{"formula": "tetragonal RhFeSi2", "sg": "P4/mmm", "xc": "PBEsol+DMFT", "electronic heat capacity coefficient γ [mJ/(mol K²)]": 24.688}
{"formula": "tetragonal Bi4AgNi", "sg": "P4/mmm", "xc": "PBEsol+DMFT", "electronic heat capacity coefficient γ [mJ/(mol K²)]": 6.822}
{"formula": "Cu3Co", "sg": "Immm", "xc": "PBEsol+DMFT", "electronic heat capacity coefficient γ [mJ/(mol K²)]": 60.24}
{"formula": "triclinic Cu2AgAlNi12", "sg": "P-1", "xc": "PBEsol+DMFT", "electronic heat capacity coefficient γ [mJ/(mol K²)]": 174.1}
{"formula": "Ti2Ag3AuGa2", "sg": "P4mm", "xc": "PBEsol+DMFT", "electronic heat capacity coefficient γ [mJ/(mol K²)]": 25.936}
{"formula": "HfZrCoSi2", "sg": "I-4m2", "xc": "PBEsol+DMFT", "electronic heat capacity coefficient γ [mJ/(mol K²)]": 20.820}
{"formula": "cubic CuS", "sg": "F-43m", "xc": "PBEsol+DMFT", "electronic heat capacity coefficient γ [mJ/(mol K²)]": 3.870}
{"formula": "Zr3Fe2Cu", "sg": "P4/mmm", "xc": "PBEsol+DMFT", "electronic heat capacity coefficient γ [mJ/(mol K²)]": 13.122}
{"formula": "orthorhombic Ti6CO2 (001) surface", "sg": "Pnnm", "case": "8.9-Å-thick slab", "xc": "PBEsol+DMFT", "electronic heat capacity coefficient γ [mJ/(mol K²)]": 26.208}
{"formula": "Ni5Sn", "sg": "Cmmm", "xc": "PBEsol+DMFT", "electronic heat capacity coefficient γ [mJ/(mol K²)]": 31.050}
{"formula": "monoclinic Al2NiSe4", "sg": "C2/m", "xc": "PBEsol+DMFT", "remark": "not the ground state", "electronic heat capacity coefficient γ [mJ/(mol K²)]": 15.386}
{"formula": "tetragonal CoMgGe", "sg": "P4/nmm", "case": "(001) in-plane biaxial strain of -0.75%", "xc": "PBEsol+DMFT", "electronic heat capacity coefficient γ [mJ/(mol K²)]": 4.617}
{"formula": "trigonal NiPt2PdGe2", "sg": "P3m1", "xc": "PBEsol+DMFT", "electronic heat capacity coefficient γ [mJ/(mol K²)]": 5.646}
{"formula": "monoclinic Ti3Te4", "sg": "C2/m", "case": "keeping the Ga3Te4 lattice", "xc": "PBEsol+DMFT", "electronic heat capacity coefficient γ [mJ/(mol K²)]": 59.185}
{"formula": "cubic InPd3", "sg": "Fm-3m", "xc": "PBEsol+DMFT", "electronic heat capacity coefficient γ [mJ/(mol K²)]": 3.276}
{"formula": "HfNb2Ga3", "sg": "P2/m", "xc": "PBEsol+DMFT", "electronic heat capacity coefficient γ [mJ/(mol K²)]": 6.120}
{"formula": "hexagonal FeTaB4", "sg": "P6/mmm", "xc": "PBEsol+DMFT", "electronic heat capacity coefficient γ [mJ/(mol K²)]": 7.044}
{"formula": "orthorhombic CoTiP", "sg": "Pnma", "xc": "PBEsol+DMFT", "electronic heat capacity coefficient γ [mJ/(mol K²)]": 1.416}
{"formula": "Co4Ni8Cu", "sg": "C2/m", "xc": "PBEsol+DMFT", "electronic heat capacity coefficient γ [mJ/(mol K²)]": 339.2}
{"formula": "rhombohedral HgCo2RhSc4", "sg": "R-3m", "case": "(0001) in-plane biaxial strain of -1.2%", "xc": "PBEsol+DMFT", "electronic heat capacity coefficient γ [mJ/(mol K²)]": 15.552}
{"formula": "orthorhombic Al3Ni", "sg": "Pmmm", "xc": "PBEsol+DMFT", "electronic heat capacity coefficient γ [mJ/(mol K²)]": 3.964}
{"formula": "monoclinic PtNi", "sg": "P2/m", "experiment": "Pt0.5Ni0.5 (alloy, disordered fcc, Fm-3m): Sommerfeld coefficient 12.81 mJ/(mol K²) (polycrystal, disordered, low-temperature specific heat)", "xc": "PBEsol+DMFT", "electronic heat capacity coefficient γ [mJ/(mol K²)]": 17.046}
{"formula": "rhombohedral Cr7Nb6", "sg": "R-3m", "xc": "PBEsol+DMFT", "electronic heat capacity coefficient γ [mJ/(mol K²)]": 38.47}
{"formula": "monoclinic NiCu2Pt6Co3", "sg": "C2/m", "xc": "PBEsol+DMFT", "electronic heat capacity coefficient γ [mJ/(mol K²)]": 266.8}